Computed values

formula; space group; case; method; remark; result
CaCr2S4; Imma; -; DFT-r2SCAN; -; "Curie temperature 134 K; mean field temperature 249 K; Curie Weiss temperature 249 K; magnon bandwidth 69 meV; spin wave stiffness 48 meV Å²; exchange stiffness 0.84 pJ/m"
Ir1 P1 Sr1; P2_13, cubic; (110) surface, half a layer of Sr termination above Ir1 P1 Sr1; DFT-r2SCAN; -; outer atoms move out from slab middle (Sr) -0.23 Å
Au4 In1 La1; F-43m, cubic; -; DFT-r2SCAN; -; "reflectance (450 nm) 58 %; reflectance (550 nm) 58 %; reflectance (633 nm) 66 %; reflectance (650 nm) 67 %"
C2 Ge1 Zr1; P3m1, trigonal; -; PET-OMAD-S (machine-learned potential); -; lowest optical phonon at the zone centre (negative if imaginary) 106.3 cm⁻¹
AlB3N2As2; Cmm2; -; PET-MAD-S 1.6 (machine-learned potential); -; bulk modulus 158 GPa
beta-boric oxide; -; B vacancy, under the most favorable growth conditions for the defect; r²SCAN with HSE06 band edges; -; "formation energy with Fermi level at valence band top (charge +3) 3.96 eV; formation energy with Fermi level at valence band top (charge +2) 3.56 eV; formation energy with Fermi level at valence band top (charge +1) 4.45 eV; formation energy with Fermi level at valence band top (charge 0) 6.00 eV; formation energy with Fermi level at valence band top (charge -1) 8.10 eV; formation energy with Fermi level at valence band top (charge -2) 10.70 eV"
C2 Ge1 Hf4 Zn1; P-6m2, hexagonal; -; DFT-r2SCAN; -; "reflectance (450 nm) 44 %; reflectance (550 nm) 50 %; reflectance (633 nm) 51 %; reflectance (650 nm) 49 %"
Pt3 Y2 Zn1; Fmmm, orthorhombic; -; DFT-r2SCAN; -; "plasma frequency 3.72 eV; rms Fermi velocity 4.06 ×10⁵ m/s; resistivity times mean free path 16.4 ×10⁻¹⁶ Ω m²; lowest plasma frequency 3.36 eV; highest plasma frequency 4.17 eV; resistivity times mean free path along best axis 12.8 ×10⁻¹⁶ Ω m²"
Fe7 Mn1; I4/mmm, tetragonal; -; DFT-r2SCAN; -; "electrons per atom (filled shells, Mn 3d) 5.7; band centre from the Fermi level (filled shells, Mn 3d) -2.08 eV; electrons per atom (filled shells, Fe 3d) 6.7; band centre from the Fermi level (filled shells, Fe 3d) -2.37 eV"
Ac4 S3 Si1; I4/mmm, tetragonal; -; r²SCAN+rVV10; -; "interband ε2 (0.5 eV) 14; interband ε2 (0.75 eV) 8.1; interband ε2 (1 eV) 4.8; interband ε2 (1.25 eV) 5.4; interband ε2 (1.5 eV) 5.3; interband ε2 (2 eV) 5.4"
Mn2 Pd5 Pt2; P-1, triclinic; -; DFT-r2SCAN; -; states at the Fermi level 0.81 per eV per atom
Mg1 S4 Yb2; Fd-3m, cubic; -; DFT-r2SCAN; -; "quadrupole coupling size (S) 2.07 MHz; highest NQR line (S) 1.04 MHz"
Ge3 La2 P1 Ru4; P4mm, tetragonal; -; DFT-r2SCAN; -; "absorption of a small sphere in water (400 to 700 nm) 14 μm²/μm³; absorption of a small sphere in water (700 to 1350 nm) 7.2 μm²/μm³"
N2 O3 Ti3; Cm, monoclinic; -; r²SCAN + SOC; -; "valence spin splitting 0.00 meV; conduction spin splitting 0.00 meV"
post-perovskite calcium iridate; -; -; r²SCAN, harmonic; -; "top of the phonon spectrum by r2SCAN 675 cm⁻¹; lowest phonon among the waves that double the cell (negative if imaginary) by r2SCAN 59 cm⁻¹; ratio of the lowest phonon gap's upper edge to its lower (1 if there is no gap) by r2SCAN 1.06; harmonic heat capacity per volume at 298 K by r2SCAN 2.83 MJ/(m³·K)"
CsCl-type PrHg(100) grown on cubic CsPbBr3(100), fit 2; -; -; r²SCAN+rVV10; -; "shortest distance across 2.94 Å; interface dipole -0.266 eV"
Ni2 Sc1 Si3; I4/mmm, tetragonal; -; DFT-r2SCAN; -; bulk modulus 151 GPa
Ag1 Ca1 Pt4; F-43m, cubic; neutral Pt vacancy, 24-atom supercell, elemental reference states; DFT-PBEsol; -; defect formation energy 1.88 eV
Sn4 V1; I-42m, tetragonal; under uniaxial strain of +2% in the [100] direction; DFT-PBEsol; -; "lattice constant c 6.443 Å; density 7.374 g/cm³; mean distance to the nearest neighbour 2.725 Å; shortest distance from V to its first shell of neighbours 2.725 Å; longest distance from V to its first shell of neighbours 2.743 Å; mean transverse strain -0.879 %"
Ca2Nb2O7; Fd-3m; -; DFT-HSE06; -; "electronic permittivity 4.63; lowest optical vibration at Γ -99 cm⁻¹; highest vibration at Γ, with the longitudinal shift 895 cm⁻¹"
Fe5 Hf1 Ta4; P4/mmm, tetragonal; -; DFT-r2SCAN; -; states at the Fermi level 0.60 per eV per atom
tetragonal CdGeAs2(110)/tetragonal AlInP2(112) [zincblende (110)] stack; -; -; r²SCAN+rVV10 with HSE06 band edges; not checked against measurements; "valence offset (film less substrate) 0.73 eV; conduction offset (film less substrate) -1.00 eV"
La5AgTe4; Immm; -; r²SCAN+rVV10; -; "interband ε2 (3 eV) 4.1; interband ε2 (5 eV) 9.0"
Ag3 Bi1 Cd2 O6; C2/m, monoclinic; -; DFT-r2SCAN; -; "mean linear thermal expansion (100 K) 2.5 ppm/K; mean linear thermal expansion (200 K) 5.5 ppm/K; mean linear thermal expansion (300 K) 6.9 ppm/K; mean linear thermal expansion (400 K) 7.6 ppm/K; mean linear thermal expansion (500 K) 8.0 ppm/K; mean linear thermal expansion (700 K) 8.4 ppm/K"
Ca2 Sr1 Te3; Immm, orthorhombic; Ca vacancy; r²SCAN+rVV10 with HSE06 band edges; -; "unpaired electrons (charge -1) 1; unpaired electrons (charge -2) 0.00"
CaCuCmO3Cl; P4/nmm; -; r²SCAN+U; -; net moment 0.00 μB per formula unit
I6 K2 Na1 V1; R-3, rhombohedral; -; r²SCAN+U+rVV10; -; "nearest neighbours (V–I) 2.79 Å; nearest neighbours (Na–I) 3.13 Å; nearest neighbours (K–I) 3.47 Å"
Nb6 Pd1 Ru1; I4/mmm, tetragonal; -; DFT-r2SCAN; -; "quadrupole coupling size (Pd) 119 MHz; highest NQR line (Pd) 35.7 MHz"
Na2GeN2; I4/mmm; +1.5% biaxial strain in the (100) plane; DFT-r2SCAN; -; lowest optical phonon at the zone centre (negative if imaginary) 104.7 cm⁻¹
K2Fe(TeO4)2·2H2O; P-1, triclinic; -; r²SCAN+U; -; "mean Bader charge (K) 0.89 e; mean Bader charge (Fe) 1.55 e; mean Bader charge (H) 0.64 e; mean Bader charge (Te) 3.14 e; mean Bader charge (O) -1.22 e"
Au2 Cs3 O4; C2, monoclinic; -; DFT-r2SCAN; -; "electrons per atom (filled shells, Cs 5p) 5.9; band centre from the valence band top (filled shells, Cs 5p) -8.35 eV; electrons per atom (filled shells, Au 5d) 9.0; band centre from the valence band top (filled shells, Au 5d) -4.00 eV; electrons per atom (filled shells, O 2p) 5.1; band centre from the valence band top (filled shells, O 2p) -2.70 eV"
B3 F1 O9 Sr5; Pnma, orthorhombic; -; DFT-r2SCAN; -; "elastic constant (C44) 26.2 GPa; elastic constant (C55) 31.6 GPa; elastic constant (C66) 31.3 GPa"